First-principles data

Crystal	Space group	System	Theory	Result
Ti6Al2N	P-3m1	-	DFT-r2SCAN	Ti 3d partial density of states at the Fermi level per eV per Ti atom 0.51; Al 3p partial density of states at the Fermi level per eV per Al atom 0.10; N 2p partial density of states at the Fermi level per eV per N atom 0.030
UGeSe	I4/mmm	under uniaxial strain of +1% in the [001] direction	DFT-PBEsol	net magnetization 0.62 μB per atom
La₃B₂N₄	Immm	-	DFT-r2SCAN	Bader partial charge averaged over La sites 1.83 e; Bader partial charge averaged over B sites 1.27 e; Bader partial charge averaged over N sites -2.01 e
C₈H₂₀N₁₄Ni	P1̄	-	r²SCAN+rVV10	energy separation between the spin-up and spin-down valence band maxima 0.91 eV; opposite-spin conduction band edge above the CBM 0.01 eV